Calculated properties

Boltzmann equation in r2SCAN+U predicts that La4MgMo2O12 in P-1 has a coherence fraction κ_C/κ_L at 300 K (r2SCAN+U, BTE) of 18.06 % and a mean fractional linewidth ⟨Γ/ω⟩ at T = 300 K from the r2SCAN+U phonon Boltzmann equation of 4.01 %.